Ca11ZnSb9 (Iba2), 121Sb Mössbauer spectrum; r²SCAN+rVV10; average Mössbauer isomer shift (IS) referenced to InSb 0.91 mm/s
Y4ZrSb5 (I4/mmm), 121Sb Mössbauer spectroscopy; r²SCAN+rVV10; average Mössbauer isomer shift (IS) referenced to InSb 1.50 mm/s
RbSb2Cl7 (P-1), 121Sb Mössbauer spectrum; r²SCAN+rVV10; average Mössbauer isomer shift (IS) referenced to InSb -7.90 mm/s
KSr2Cd2Sb3 (Pnma), 121Sb Mössbauer spectroscopy; r²SCAN+rVV10; average Mössbauer isomer shift (IS) referenced to InSb 0.93 mm/s